DFT results

With DD-RSH-CAM, we obtain for Br on the Te site in Bi1 Ga1 Te1 [Cm] (Wyckoff site 2a, x = 0.25, y = 0, z = 0.68) (remark: further charges may be stable) a (+/-) charge transition level above the VBM of 1.47 eV and a (+/-) charge transition level below the CBM of 0.13 eV. With DD-RSH-CAM, we obtain for a S monovacancy in Cu2 Rb2 S4 Ti1 [P42/mcm] (remark: further charges may be stable) a (+/0) charge transition level above the VBM of 2.28 eV and a (+/0) charge transition level below the CBM of 1.31 eV. Calculations on Ca on Al's site next to Y on Al's site in α-Al2O3 [R-3c] with PBE0 yield a (2+/+) charge transition level above the VBM of 0.70 eV, a (+/0) charge transition level above the VBM of 0.91 eV and a (0/-) charge transition level above the VBM of 1.56 eV. With DD-RSH-CAM, we obtain for P on the O site in ZnInGaO4 (IGZO) [R3m] (Wyckoff site 3a, x = 0, y = 0, z = 0.1) (remark: further charges may be stable) a (3+/+) charge transition level above the VBM of 3.14 eV, a (3+/+) charge transition level below the CBM of 1.33 eV, a (+/-) charge transition level above the VBM of 4.04 eV and a (+/-) charge transition level below the CBM of 0.43 eV. With PBE0, we obtain for Ga on Si's site next to N on O's site in alpha-quartz SiO2 [P3221] a (+/0) charge transition level above the VBM of 2.25 eV, a (0/-) charge transition level above the VBM of 3.34 eV and a (-/2-) charge transition level above the VBM of 5.84 eV. Calculations on a Cu monovacancy in Cu2 Se3 Si1 [Cc] (Wyckoff site 4a, x = 0, y = 0.09, z = 0) with r2SCAN with HSE06 band edges yield a (0/-) charge transition level above the VBM of 0.05 eV and a (0/-) charge transition level below the CBM of 1.35 eV. Calculations on F on the S site in Hf2 N2 S1 [Immm] with HSE06 hybrid DFT yield a (+/0) charge transition level above the VBM of 2.57 eV, a (+/0) charge transition level below the CBM of 0.63 eV, a (0/-) charge transition level above the VBM of 2.91 eV and a (0/-) charge transition level below the CBM of 0.29 eV. Calculations on V on Be's site in Be4Te3Se [P-4m2] (site 2g at 0 0.5 0.61) with r2SCAN with HSE06 band edges yield a (+/0) charge transition level above the VBM of 0.67 eV, a (+/0) charge transition level below the CBM of 1.96 eV, a (0/-) charge transition level above the VBM of 2.42 eV and a (0/-) charge transition level below the CBM of 0.21 eV. Calculations on Mg on C's site next to interstitial C in C [Fd-3m] with r2SCAN meta-GGA (remark: Mg_C–C_i(+2) has rearranged away from the named sites; Mg_C–C_i(+1) has rearranged away from the named sites) yield a (2+/+) charge transition level above the VBM of 1.72 eV. Calculations on Zr on Y's site in YMo2SbO9 [C2/c] (site 4e at 0 0.67 0.25) with r2SCAN with HSE06 band edges (remark: further charges may be stable) yield a (+/0) charge transition level above the VBM of 3.00 eV and a (+/0) charge transition level below the CBM of 1.23 eV. Calculations on C on O's site in Ge3O4 [P42/mbc] (site 8h at 0.1 0.62 0) with r2SCAN with HSE06 band edges (remark: further charges may be stable) yield a (-/2-) charge transition level above the VBM of 1.60 eV and a (-/2-) charge transition level below the CBM of 1.58 eV. Calculations on Al on the Ge site in Ca1 Ge1 O5 Si1 [C2/c] with HSE06 hybrid DFT (remark: further charges may be stable) yield a (0/-) charge transition level above the VBM of 1.17 eV and a (0/-) charge transition level below the CBM of 4.56 eV. Calculations on an interstitial H atom in S1 Se1 Si1 [C2/m] with DD-RSH-CAM yield a (+/-) charge transition level above the VBM of 2.39 eV and a (+/-) charge transition level below the CBM of 1.60 eV. Calculations on an interstitial H atom in Al2 Ca3 P4 [C2/c] with r2SCAN with HSE06 band edges yield a (+/-) charge transition level above the VBM of 1.15 eV and a (+/-) charge transition level below the CBM of 0.78 eV. Calculations on S vacancy in Hg2Cd3SeS4 [I-4m2] (site 4f at 0 0.5 0.65) with r2SCAN+rVV10 with HSE06 band edges (remark: further charges may be stable) yield a (2+/0) charge transition level above the VBM of 0.45 eV and a (2+/0) charge transition level below the CBM of 0.59 eV. Calculations on an O monovacancy in MoO3 (molybdic anhydride) [Pna21] (Wyckoff site 4a, x = 0.25, y = 0.77, z = 0.54) with HSE06 hybrid DFT (remark: further charges may be stable) yield a (2+/+) charge transition level above the VBM of 2.57 eV and a (2+/+) charge transition level below the CBM of 0.51 eV. Calculations on C on the O site paired with C on the O site in monoclinic hafnium(IV) oxide [P21/c] with HSE06 hybrid DFT (remark: C_O–C_O(+4) has rearranged away from the named sites; a level of C_O–C_O may be missing) yield a (4+/2+) charge transition level above the VBM of 1.89 eV and a (4+/2+) charge transition level below the CBM of 3.80 eV. With HSE06 hybrid DFT, we obtain for an O monovacancy in a-Al2HfO5 (average over sites) (remark: this method failed its lab check; a learned potential made the glass) a (-/2-) charge transition level above the VBM of 5.30 eV, a (-/2-) charge transition level below the CBM of 0.43 eV, a (2+/0) charge transition level above the VBM of 4.26 eV, a (2+/0) charge transition level below the CBM of 1.47 eV, a (0/2-) charge transition level above the VBM of 5.23 eV and a (0/2-) charge transition level below the CBM of 0.50 eV. With HSE06 hybrid DFT, we obtain for a native O interstitial in WO3 (tungstia) [P-421m] (remark: The perfect crystal gains by a distortion that a defect or a carrier set off in another calculation, so it is probably unstable at 0 K, and these numbers are for the undistorted form) a (+/0) charge transition level above the VBM of 1.48 eV, a (+/0) charge transition level below the CBM of 1.00 eV, a (0/2-) charge transition level above the VBM of 2.17 eV and a (0/2-) charge transition level below the CBM of 0.30 eV. With r2SCAN meta-GGA, we obtain for H on the O site in a-Ga2O3 (average over sites) (remark: the same calculation in HSE06 failed its lab check; a learned potential made the glass) a (+/0) charge transition level above the VBM of 3.38 eV, a (0/-) charge transition level above the VBM of 2.42 eV and a (+/-) charge transition level above the VBM of 2.86 eV. Calculations on B on the Si site paired with B on the Si site in Si2N2O (disilicon dinitride oxide) [Cmc21] with PBE0 yield a (-/2-) charge transition level above the VBM of 2.92 eV. Calculations on a native Na interstitial in antifluorite disodium selenide with DD-RSH-CAM yield a (+/0) charge transition level above the VBM of 4.21 eV and a (+/0) charge transition level below the CBM of 0.09 eV. With HSE06 hybrid DFT, we obtain for Cl on the O site in Ba1 Mo4 O16 P2 [I-42m] (lattice site 8i, frac. coords [0.14, 0.14, 0.22]) (remark: further charges may be stable) a (+/0) charge transition level above the VBM of 1.00 eV, a (+/0) charge transition level below the CBM of 2.22 eV, a (0/-) charge transition level above the VBM of 2.11 eV and a (0/-) charge transition level below the CBM of 1.11 eV. With r2SCAN meta-GGA, we obtain for Mg on the Si site paired with Ti on the Si site in β-trisilicon tetranitride a (0/-) charge transition level above the VBM of 0.25 eV and a (-/2-) charge transition level above the VBM of 0.83 eV.